DFT results

According to MACE-MPA-0 (machine-learned potential), LiTi₂O₄ spinel has a conventional cell volume (56 atoms) of 601.9 Å³.
According to DFT (PBEsol), δ2-MoN has a conventional cell volume of 39.50 Å³, a number of formula units Z of 2 and a volume per atom of 9.874 Å³.
At the SCAN level, cubic Pt₃Rh (space group Pm3̄m) shows a conventional cell volume (4 atoms) of 57.76 Å³.
At the r2SCAN meta-GGA level, orthorhombic Ba₂P (space group Pnnm) shows a conventional cell volume (6 atoms) of 278.7 Å³.
At the r2SCAN+rVV10 level, orthorhombic AuAg₄In (space group Cmmm) shows a conventional cell volume of 211.8 Å³, a number of atoms in the cell of 12 and a volume per atom of 17.65 Å³.
At the r2SCAN meta-GGA level, trigonal Cd₃Si₁₃P₁₂Cl₁₀ (space group P31m) shows a conventional cell volume (Z = 1) of 947.7 Å³ and a volume per atom of 24.94 Å³.
According to DFT-LDA, KLiTlBi (space group R3m) has a conventional cell volume (hexagonal axes, 12 atoms) of 365.8 Å³.
At the r2SCAN+U level, triclinic Li₃Ni₂F₉ (space group P1) shows a conventional cell volume (14 atoms) of 137.9 Å³ and a volume per atom of 9.850 Å³.
At the SCAN+rVV10 level, trigonal Zr₂CN₄ (space group P3̄m1) shows a conventional cell volume of 87.29 Å³ and a number of atoms in the cell of 7.
According to PBEsol+D3(BJ), orthorhombic CaS₃ (space group Aea2) has a conventional cell volume of 324.1 Å³ and a number of atoms in the cell of 16.
According to r2SCAN meta-GGA, orthorhombic κ-Ga₂O₃ has a conventional cell volume (40 atoms) of 406.0 Å³ and a volume per atom of 10.15 Å³.
At the r2SCAN+rVV10 level, hexagonal WMo₃Te₄S₄ (space group P6̄m2) shows a conventional cell volume of 258.1 Å³, a number of formula units Z of 1 and a volume per atom of 21.51 Å³.
At the r2SCAN meta-GGA level, hexagonal Co₇Pt (space group P6̄m2) shows a conventional cell volume (8 atoms) of 90.91 Å³ and a volume per atom of 11.36 Å³.
According to r2SCAN meta-GGA, trigonal Ta₂CSe₂ (space group P3̄m1) has a conventional cell volume of 89.60 Å³, a number of formula units Z of 1 and a volume per atom of 17.92 Å³.
At the HSE06 hybrid DFT level, cubic Ag (space group Im3̄m) shows a conventional cell volume of 35.88 Å³ and a number of atoms in the cell of 2.
According to DFT (PBEsol), orthorhombic CrMoC (space group Ima2) has a conventional cell volume (12 atoms) of 122.5 Å³ and a volume per atom of 10.20 Å³.
According to PET-OMat-S (machine-learned potential), orthorhombic Sc₃CoAg₂ (space group Cmmm) has a conventional cell volume (24 atoms) of 447.6 Å³.
According to DFT (PBEsol), cubic Pd (space group Fm3̄m) has a conventional cell volume (4 atoms) of 58.19 Å³.
According to DFT (PBEsol), hexagonal RuAs (space group P6₃/mmc) has a conventional cell volume of 62.59 Å³ and a number of atoms in the cell of 4.
At the r2SCAN+rVV10 level, monoclinic CsReBr₂Cl₂ (space group C2/c) shows a conventional cell volume of 731.0 Å³ and a number of atoms in the cell of 24.
At the r2SCAN meta-GGA level, orthorhombic MgMnO₂(OH)₂ (space group Fdd2) shows a conventional cell volume of 492.8 Å³ and a number of atoms in the cell of 64.
According to r2SCAN meta-GGA, rhombohedral BaCeO₃ (space group R3̄) has a conventional cell volume (hexagonal axes) of 555.9 Å³ and a number of formula units Z of 6.
At the r2SCAN meta-GGA level, trigonal PtAuInBi (space group P3m1) shows a conventional cell volume (Z = 2) of 183.0 Å³.
At the r2SCAN meta-GGA level, Pd9AlIn2 (space group Immm) shows a conventional cell volume of 372.5 Å³ and a number of formula units Z of 2.
According to r2SCAN meta-GGA, HfNb2N (space group P4/nmm) has a conventional cell volume of 120.7 Å³ and a number of formula units Z of 2.
According to r2SCAN meta-GGA, monoclinic CdSeO₄·H₂O (space group P2₁/c) has a conventional cell volume of 418.0 Å³, a number of formula units Z of 4 and a volume per atom of 11.61 Å³.
At the PET-MAD-S 1.6 (machine-learned potential) level, K2BrCl (space group P4/mmm) shows a conventional cell volume of 134.7 Å³ and a number of atoms in the cell of 4.
At the HSE06 hybrid DFT level, tetragonal Ti₆Nb₄CoPd (space group I4/mmm) shows a conventional cell volume of 390.3 Å³ and a number of formula units Z of 2.
At the r2SCAN meta-GGA level, monoclinic SbAuS₃ (space group C2/c) shows a conventional cell volume (Z = 4) of 460.6 Å³.
At the r2SCAN+U level, AgFeV2O7 (space group P-1) shows a conventional cell volume of 283.6 Å³ and a number of atoms in the cell of 22.
According to DFT (PBE), tetragonal Nb₉Rh (space group P4/m) has a conventional cell volume (Z = 1) of 176.6 Å³ and a volume per atom of 17.66 Å³.
According to LAK, fcc Fe (space group Fm3̄m) (remark: not the ground state; doubtful) has a conventional cell volume (4 atoms) of 52.02 Å³.